Calculated properties

Crystal & Space group & Functional & Result \\
\hline
SnSiO4 & Cmmm & DFT-PBE & unit cell volume 122.5 Å³; number of formula units Z 2 \\
Mg6SnSiNF & F-43m & PET-MAD-S 1.6 (machine-learned potential) & unit cell volume (40 atoms) 649.3 Å³ \\
silver indium selenide & I4_1/amd & PET-MAD-S 1.6 (machine-learned potential) & unit cell volume (Z = 4) 362.3 Å³ \\
ScAlO3 & P21/m & DFT-r2SCAN & unit cell volume (10 atoms) 118.4 Å³ \\